Simulation summary

Within DFT (r2SCAN), BaBeSi (Pnma) is found to have a crystal density of 3.773 g cm⁻³, a mean NN distance of 2.575 Å, a cell length a of 7.732 Å, a lattice parameter b of 3.925 Å, a lattice constant c of 10.12 Å and a mean Be-site bond distance (CN = 4) of 2.279 Å. Within DFT (r2SCAN), Ta₄CN₃ (P6̄m2) is found to have a crystal density of 14.77 g cm⁻³, a formation energy with respect to competing phases of 106 meV atom⁻¹, an atomization energy per atom of 7.81 eV atom⁻¹ and a N(EF) of 0.31 per eV per atom. Zr₁₉Te₃₆ (P3̄m1) was studied in DFT (r2SCAN), where its crystal density equals 6.07 g cm⁻³, its formation energy with respect to competing phases equals 21 meV atom⁻¹, its atomization energy per atom equals 4.50 eV atom⁻¹ and its N(EF) equals 0.35 per eV per atom. Ti₁₆Ge₅N₁₂ (P6̄m2) was studied in DFT (PBEsol), where its crystal density equals 5.88 g cm⁻³, its formation energy with respect to competing phases equals 10 meV atom⁻¹ and its N(EF) equals 0.44 per eV per atom. OsIr₃Pt₄Si₄ (P4̄3m) was studied in OFR2, where its crystal density equals 15.43 g cm⁻³ and its N(EF) equals 0.41 per eV per atom. Y3InAs4 (Pm-3m) was studied in DFT (r2SCAN), where its crystal density equals 5.74 g cm⁻³, its formation energy with respect to competing phases equals 126 meV atom⁻¹, its atomization energy per atom equals 4.61 eV atom⁻¹ and its N(EF) equals 0.20 per eV per atom. Within r2SCAN+rVV10, non-crystalline Ti₀.₆₇Zr₀.₂Ta₀.₁₃Ox (remark: a learned potential made the glass) is found to have a volumetric mass density of 4.94 g cm⁻³. Be2B (I4/mcm) was studied in DFT (r2SCAN), where its crystal density equals 2.23 g cm⁻³, its formation energy with respect to competing phases equals 236 meV atom⁻¹, its atomization energy per atom equals 4.41 eV atom⁻¹ and its N(EF) equals 0.14 per eV per atom. Measurements on Be2B (cubic, Fm-3m) find a density of 1.89 g/cm³. amorphous Ge22S65Se13 was studied in r2SCAN+rVV10 (remark: a learned potential made the glass), where its volumetric mass density equals 2.73 g cm⁻³. Within r2SCAN+U, K2NiF4-type Sr₂CrO₄ is found to have a crystal density of 5.29 g cm⁻³. Pb₃SnMgTe₅ (R3m) was studied in DFT (PBEsol), where its crystal density equals 7.398 g cm⁻³, its mean NN distance equals 3.131 Å, its cell length a equals 4.466 Å, its lattice constant c equals 54.67 Å and its mean Mg-site bond distance (CN = 6) equals 3.017 Å. Within DFT (r2SCAN), In3S4 (Fd-3m) (+0.5% uniaxial strain along [001]) is found to have a crystal density of 4.647 g cm⁻³, a mean NN distance of 2.588 Å, a shortest In–neighbor distance in the first coordination shell of 2.555 Å, a distance from In to its farthest first-shell neighbor of 2.679 Å and an average lateral strain of -0.210 %.